Calculated properties

crystal; symmetry; case; functional; average Mössbauer isomer shift (IS) referenced to InSb [mm/s]
ScCrIr2Sb2; Pmn21; 121Sb Mössbauer spectrum; DFT-r2SCAN; 2.24